r²SCAN predicts that the (11-20) surface of Zr5Sb4 in P63/mcm has a surface energy γ of 1.00 J m-2. r²SCAN predicts that the Y6N5F(010) surface in C2/m, no. 12 (10.3 Å film) has a surface energy γ of 2.54 J m-2. r2SCAN+rVV10 predicts that the C32H28CaO14PbS4(010) surface in C2/m, no. 12 (2 O (out of C2O2) termination above S (out of C2S), 2 H, 2 C (out of C2S), 2 C, 2 H, 2 C (out of C2O2) and 2 C) has a surface energy γ of 0.20 J m-2. r²SCAN predicts that the Ca3FeN3(001) surface in Cmcm, no. 63 (5.0 Å film) (remark: doubtful: it includes the strain energy of another functional's geometry) has a surface energy γ of 0.90 J m-2. r²SCAN gives the CuAlTeSe(010) surface in Cc, no. 9 (Cu termination above AlTeSe) a surface energy γ of 0.40 J m-2. r2SCAN+rVV10 predicts that the SrPd5(20-21) surface in P6/mmm, no. 191 has a surface energy γ of 1.63 J m-2. r²SCAN gives the (103) surface of Hf2Hg in I4/mmm a surface energy γ of 1.67 J m-2. r²SCAN gives the B5C2N5(001) surface in P2/c, no. 13 a surface energy γ of 0.05 J m-2. PET-MAD-S 1.6 (machine-learned potential) predicts that the Ca2Al3(100) surface in Fdd2, no. 43 (7.6 Å film) has a surface energy γ of 0.87 J m-2. r²SCAN predicts that the ordered Mg0.5Zn0.5Se0.5S0.5(10-10) surface in P3m1, no. 156 has a surface energy γ of 0.51 J m-2. PBEsol predicts that the (100) surface of NiBiO4 in I41md (10.0 Å film) (remark: doubtful) has a surface energy γ of 0.54 J m-2. r²SCAN predicts that the Ta4Rh5Sb5(110) surface in I-4, no. 82 (half a plane of Sb termination above Rh) has a surface energy γ of 1.62 J m-2. r²SCAN predicts that the Mg2Te3O8(100) surface in C2/c, no. 15 (half a plane of O termination above half a plane of Te, half a plane of O and O) has a surface energy γ of 0.54 J m-2. r²SCAN predicts that the Fe5Ge2B(110) surface in I4/mcm, no. 140 has a surface energy γ of 1.34 J m-2. r2SCAN+rVV10 predicts that the Lu2I2Cl(40-1) surface in C2/m, no. 12 has a surface energy γ of 0.10 J m-2. PET-OMat-S (machine-learned potential) predicts that the V2Pt3Zn(101) surface in P4/mmm, no. 123 (10.6 Å film) has a surface energy γ of 2.12 J m-2.